Calculated properties

r2SCAN+rVV10 predicts that monoclinic K3Np2S6Tl (C2/m) has an energy above the convex hull of 33 meV atom⁻¹, a cohesive energy (E_coh) of 4.37 eV atom⁻¹, a density of 5.00 g cm⁻³ and a heat of formation with spin-orbit effects included of -1.569 eV atom⁻¹.
DFT-PBEsol predicts that monoclinic N6TiY3Zr2 (C2/m) has a ΔE_f of -1.9 eV atom⁻¹.
r2SCAN+U predicts that orthorhombic LaNiO3 (Pnma) has a ΔE_f of -2.5 eV atom⁻¹.
DFT-HSE06 predicts that cubic F6HfMg (Fm-3m) has a computed lowest direct bandgap of 9.758 eV.